Computed values

hexagonal Ba$_4$Sb$_2$O$_9$ (P6$_3$/m, no. 176) by DFT (r2SCAN) -> highest polar longitudinal frequency 715 cm-1
orthorhombic Pt$_4$Sc$_3$Ge$_4$ (Immm, no. 71) by DFT (r2SCAN) -> formation energy -0.97 eV/atom
a-Ta$_{0.39}$Ti$_{0.33}$Zr$_{0.28}$O$_{2.195}$ by r2SCAN+rVV10 (remark: a learned potential made the glass) -> electronic dielectric constant 4.87, static dielectric constant 23.6
tetragonal SnMnN$_2$ (I-42d, no. 122), keeping the ZnSnN$_2$ lattice by LAK -> density of states within about 0.2 eV of the Fermi level 0.041 states/eV per atom, spin polarisation near the Fermi level 85.07 %, largest spin moment on one atom 4.353 μB
In6Se3S (Pm) by N12 -> formation energy -0.25 eV/atom
HP-clinoenstatite MgSiO$_3$ by DFT (r2SCAN) -> elastic constant (C46) 21.4 GPa
Pnma TiSi(001) on P63/mmc Zr2N2S(10-10) by r2SCAN+rVV10 -> shortest distance across 1.86 Å, interface dipole -0.31 eV
TiNb2S4 (C2/m) by DFT (r2SCAN) -> net magnetic moment 0.16 μB/atom
orthorhombic InZnNbTi (Pmmm, no. 47) by DFT (r2SCAN) -> unscreened plasma energy of free electrons 4.21 eV, least unscreened plasma energy over polarisations 3.33 eV, lowest plasmon 14.65 eV, sunlight absorbed by an opaque piece 44 %, daylight through a 10 nm film 25 %, width of hyperbolic range 0.00 eV
monoclinic InBi$_2$YO$_6$ (P2$_1$/c, no. 14), calculated at 600 K by DFT (r2SCAN) -> frequency below which heat is carried (50%) 48 cm-1, frequency below which heat is carried (90%) 191 cm-1
tetragonal GaBa$_3$O$_5$ (I4/mcm, no. 140) by DFT (r2SCAN) -> nearest neighbours (Ga–O) 1.85 Å, nearest neighbours (Ba–O) 2.61 Å
Ba2LaSbO6 (C2/m) by r2SCAN shifted to the HSE06 gap -> refractive index at 589 nm (nearly perpendicular to the bc plane) 1.97, refractive index at 589 nm (along b) 1.97, refractive index at 589 nm (at 9° from c) 1.98
tetragonal CdKAs (P4/nmm, no. 129) by r2SCAN+rVV10 -> shear modulus 18.2 GPa, Young's modulus 46.0 GPa, Poisson ratio 0.26, density 4.65 g/cm³, hydrostatic bulk modulus 32.3 GPa, universal anisotropy index 0.52
tetragonal Cs$_2$TeCl$_4$I$_2$ (I4/m, no. 87) by DFT-PBEsol -> lattice constant a 7.909 Å, lattice constant c 10.29 Å, density 4.073 g/cm³, mean distance to the nearest neighbour 2.905 Å
KTbGeS4 (P21) by r2SCAN and r2SCAN+rVV10 (remark: signs depend on the cell's orientation) -> Pockels coefficient (r63) -0.23 pm/V, Pockels coefficient (r41) -0.04 pm/V
tetragonal Zn$_3$AgPd$_2$ (P4/mmm, no. 123) by DFT (r2SCAN) -> bulk modulus 135 GPa